Ca2CuO3 [Immm]; r²SCAN; unit cell volume 148.7 Å³; number of formula units Z 2; volume per atom 12.39 Å³
Sc4InN5 [I4/m]; MS1; volume of the conventional unit cell 236.5 Å³; number of formula units Z 2
V2O5 [Pbam]; PET-OMAD-S (machine-learned potential); conventional cell volume 195.4 Å³; number of formula units Z 2
Cr3OsO6(OH)2 [C2/m]; r²SCAN; unit-cell volume 251.7 Å³; number of formula units Z 2
ZrGeTe3Se [Cmc21]; r2SCAN+rVV10; cell volume V (Z = 4) 696.0 Å³; volume per atom 29.00 Å³
Ac2TiN3H [Immm]; r²SCAN; cell volume V 209.2 Å³; number of atoms in the cell 14
Cd4ZnHgSSe5 [P1]; r²SCAN; unit cell volume (Z = 2) 654.3 Å³; volume per atom 27.26 Å³
Zn4SeS3 [P-43m]; MACE-MPA-0 (machine-learned potential); cell volume 168.5 Å³; number of atoms in the cell 8
In2O3 [C2/m]; PET-MAD-S 1.6 (machine-learned potential); unit-cell volume (20 atoms) 263.4 Å³
Cr2Rh3Zn [P4/mmm]; PBEsol; volume of the unit cell 79.04 Å³; number of atoms in the cell 6
LaZn [Pm-3m]; PBEsol; cell volume (Z = 1) 50.22 Å³
Ga4P3As [P-4m2]; SevenNet-l3i5 (machine-learned potential); volume of the unit cell 171.7 Å³; number of atoms in the cell 8
CuMo2Cl7 [P-1]; r²SCAN; conventional cell volume 464.8 Å³; number of formula units Z 2; volume per atom 23.24 Å³
Cs2Se5 [C2/m]; revTPSS; volume of the conventional unit cell 493.3 Å³; number of atoms in the cell 14; volume per atom 35.24 Å³
Fe2Co3Ag3 [P4mm]; PBE; unit cell volume 111.2 Å³; number of atoms in the cell 8
Ba2Cu2Cd2Te5 [P1]; SevenNet-l3i5 (machine-learned potential); unit cell volume (Z = 1) 359.4 Å³
Nb8AgPd3 [C2/m]; MACE-MPA-0 (machine-learned potential); cell volume (24 atoms) 412.5 Å³; volume per atom 17.19 Å³
CaMg2F6 [P4_2/mnm]; r²SCAN; cell volume V 222.8 Å³; number of atoms in the cell 18
BaGe2 [P-3m1]; HSE06; cell volume V (3 atoms) 83.43 Å³
LiZnGaGeP2S2 [P2]; HSE06; conventional cell volume (Z = 2) 321.8 Å³
TiMoCo [P3m1]; PBEsol; cell volume 41.64 Å³; number of atoms in the cell 3
AuGaTe2 [I-42d]; PBEsol; volume of the unit cell 472.6 Å³; number of formula units Z 4
HgRu2O6 [P-31m]; r²SCAN; unit cell volume 111.7 Å³; number of formula units Z 1
Pb2MoO5 [I4mm]; HSE06; unit-cell volume 312.4 Å³; number of atoms in the cell 16